We ran r2SCAN meta-GGA on Ti2NbAl3 (space group Cmmm) and found that its optical absorption per unit volume of a small spherical particle in water between 400 and 700 nm is 16 μm²/μm³ and its optical absorption per unit volume of a small spherical particle in water between 700 and 1350 nm is 6.2 μm²/μm³.
We ran r2SCAN meta-GGA on Cu7Au3Ga4 (space group C2/m) and found that its optical absorption per unit volume of a small spherical particle in water between 400 and 700 nm is 19 μm²/μm³ and its optical absorption per unit volume of a small spherical particle in water between 700 and 1350 nm is 3.6 μm²/μm³.
When Sr2Pt5Si3 (space group Ibam) is calculated with r2SCAN meta-GGA, the optical absorption per unit volume of a small spherical particle in water between 400 and 700 nm is 24 μm²/μm³ and the optical absorption per unit volume of a small spherical particle in water between 700 and 1350 nm is 4.8 μm²/μm³.
When CaLa₂MgNi (space group P4/mmm) is calculated with r2SCAN meta-GGA, the optical absorption per unit volume of a small spherical particle in water between 400 and 700 nm is 26 μm²/μm³ and the optical absorption per unit volume of a small spherical particle in water between 700 and 1350 nm is 6.7 μm²/μm³.
We ran r2SCAN meta-GGA on calcium monosilicide (space group Cmcm) and found that its optical absorption per unit volume of a small spherical particle in water between 400 and 700 nm is 9.9 μm²/μm³ and its optical absorption per unit volume of a small spherical particle in water between 700 and 1350 nm is 7.3 μm²/μm³.
When HoPdAl (space group Pnma) is calculated with r2SCAN meta-GGA, the optical absorption per unit volume of a small spherical particle in water between 400 and 700 nm is 20 μm²/μm³ and the optical absorption per unit volume of a small spherical particle in water between 700 and 1350 nm is 4.5 μm²/μm³.
When Hf₆CuSb₂ (space group P6̄2m) is calculated with r2SCAN meta-GGA, the optical absorption per unit volume of a small spherical particle in water between 400 and 700 nm is 14 μm²/μm³ and the optical absorption per unit volume of a small spherical particle in water between 700 and 1350 nm is 4.8 μm²/μm³.
When YNbNi (space group Pmmn) is calculated with r2SCAN meta-GGA, the optical absorption per unit volume of a small spherical particle in water between 400 and 700 nm is 14 μm²/μm³ and the optical absorption per unit volume of a small spherical particle in water between 700 and 1350 nm is 3.9 μm²/μm³.
We ran r2SCAN meta-GGA on Nb₄VMo (space group P3̄m1) and found that its optical absorption per unit volume of a small spherical particle in water between 400 and 700 nm is 12 μm²/μm³ and its optical absorption per unit volume of a small spherical particle in water between 700 and 1350 nm is 4.1 μm²/μm³.
We ran r2SCAN meta-GGA on Co₃Ga (space group P6₃/mmc) and found that its optical absorption per unit volume of a small spherical particle in water between 400 and 700 nm is 18 μm²/μm³ and its optical absorption per unit volume of a small spherical particle in water between 700 and 1350 nm is 4.1 μm²/μm³.
When YNiIn₄ (space group Cmcm) is calculated with r2SCAN meta-GGA, the optical absorption per unit volume of a small spherical particle in water between 400 and 700 nm is 12 μm²/μm³ and the optical absorption per unit volume of a small spherical particle in water between 700 and 1350 nm is 4.1 μm²/μm³.
When Ba3Rh7P2 (space group R-3m) is calculated with r2SCAN meta-GGA, the optical absorption per unit volume of a small spherical particle in water between 400 and 700 nm is 17 μm²/μm³ and the optical absorption per unit volume of a small spherical particle in water between 700 and 1350 nm is 6.1 μm²/μm³.